DFT results

## Ag4CuAuNb2Te8 [#119], at 3 GPa
HSE06 results
volume: 28.9 Å³ per atom

## YMnCo4 [#216]
r²SCAN results
volume: 14.0 Å³ per atom